First-principles data

Co4AgPd3 in R-3m | WC (remark: another spin order may be lower) | magnetic moment: 7.94 μB/formula unit
Pd4Ca3NaN4 in P4/mmm | r2SCAN+rVV10 | magnetic moment: 0.00 μB per formula unit
PtTmP in P-6m2 | PBEsol (remark: other calculations of this phase find no net moment) | magnetic moment: 1.43 μB/formula unit
SnInSe in R-3m | r2SCAN+rVV10 | total spin moment: 0.00 μB per formula unit
Co4LaCa3N4 in P-42m | r²SCAN | total magnetic moment: 0.00 μB/formula unit
P2SeS4 in I-4 | r²SCAN | total magnetic moment per formula unit: 0.00 μB
La2B8O15 in P2/c | r²SCAN | net magnetic moment: 0.00 μB per formula unit
AlInCu2S4 in I-4 | HSE06 | magnetic moment per formula unit: 0.00 μB
TiTa2N3 in P63/mmc | r²SCAN | net magnetic moment: 0.00 μB per formula unit
TcMoCsO7 in Pnnm | r2SCAN+U+rVV10 | total magnetic moment per formula unit: 0.00 μB
Na2Cu5S5 in P3m1 | r²SCAN | net magnetic moment: 0.00 μB/formula unit
CuPt4K in P-6m2 | r²SCAN | magnetic moment: 0.00 μB per formula unit
Si2Te in I-42m | r2SCAN+rVV10 | total magnetic moment: 0.00 μB/formula unit
PtHgSe3 in P-31c | r2SCAN+rVV10 | net magnetic moment: 0.00 μB per formula unit
VScSb in Cmcm | r2SCAN+rVV10 (remark: the magnetic order is undecided) | magnetic moment: 0.68 μB per formula unit
Sn2Fe4Ba in I4/mcm | PBE (remark: another spin order may be lower) | magnetic moment per formula unit: 9.46 μB